KNa₃Au₂As₂ (Pm) | DFT-r2SCAN | formation energy -0.6 eV/atom
C₁₂H₁₂I₃N₂Sb (P-1) | r2SCAN+rVV10 | formation energy -0.1 eV/atom
CuAg9Au2 (P-1) | DFT-r2SCAN | formation energy 0.0 eV/atom
Sr₅Hf₃F₂₂ (P2₁2₁2) | DFT-r2SCAN | formation energy -4.2 eV/atom
Co₂InAlO₆ (P2₁/c) | r2SCAN+U | formation energy -1.9 eV/atom
CsBiMnCl6 (P312) | r2SCAN+U+rVV10 | formation energy -1.6 eV/atom
La2Rh4Ge3Sb (P-4m2) | DFT-r2SCAN | formation energy -0.9 eV/atom
Fr2DyAgF6 (Fm-3m) | DFT-r2SCAN | formation energy -3.2 eV/atom
HfSi₂N₄ (R-3m) | DFT-HSE06 | formation energy -1.1 eV/atom
Rb₄Cl₃F (Cmmm) | r2SCAN+rVV10 | formation energy -2.4 eV/atom
V₄InAlC₂ (P-6m2) | DFT-r2SCAN | formation energy -0.5 eV/atom
Rb₃NaAu₂P₂ (Pm) | DFT-HSE06 | formation energy -0.5 eV/atom
C₈H₆O₄ (P-1) | r2SCAN+rVV10 | formation energy -0.4 eV/atom
CdIn₂TiO₆ (R3) | DFT-r2SCAN | formation energy -2.1 eV/atom
Sn₃Ge₅ (Pmm2) | DFT (LDA) (remark: doubtful: it includes the strain energy of another functional's geometry) | formation energy 0.1 eV/atom
HfTi₂Fe₃Rh₃Ga₃ (Imm2) | DFT-PBEsol | formation energy -0.7 eV/atom